| crystal | space group | functional | distance to the convex hull [meV per atom] | E_coh [eV/atom] | DOS at EF [per eV per atom] | bare electronic specific heat coefficient γ [mJ/(mol K²)] | density [g cm⁻³] |
|---|---|---|---|---|---|---|---|
| La2BeSiN | No. 11 | DFT (r2SCAN) | 0.0 | 5.25 | 0.54 | 6.30 | 5.37 |